Q: What does r²SCAN+D3(BJ) give for orthorhombic TaW2C2 (space group Immm)?
A: The unit-cell volume is 118.8 Å³ and the number of formula units Z is 2.